DFT results

r2SCAN meta-GGA run on MgLi4TeO6 [#5] finished: Mg-site V_zz = 0.60 ×10²¹ V/m², Mg quadrupolar asymmetry parameter η_Q = 0.41, abs(C_Q) for Mg = 2.90 MHz, highest-frequency Mg NQR line = 0.843 MHz, Te-site V_zz = -2.04 ×10²¹ V/m², Te quadrupolar asymmetry parameter η_Q = 0.21